crystal & symmetry & theory & result \\
\hline
Pd$_2$NI & P4$_2$ & DFT (PBE) & conventional cell volume 350.2 Å³; number of formula units Z 4; volume per atom 21.89 Å³ \\
VFeZn & I4mm & r2SCAN meta-GGA & conventional cell volume 78.96 Å³; number of atoms in the cell 6 \\